Calculated properties

| Compound | Space group | Functional | Computed excess of the least direct gap over the band gap by G0W0 with spin-orbit coupling [eV] |
|---|---|---|---|
| Sn₆SiO₈ | F4̄3m, No. 216 | G0W0 from r2SCAN (with r2SCAN's spin-orbit coupling added) | 0.31 |